Compound; Symmetry; Functional; ε_1 at 633 nm; Imaginary part of the dielectric function at 633 nm
Sc₂C (discandium carbide); Cmcm; r²SCAN; 5.3; 14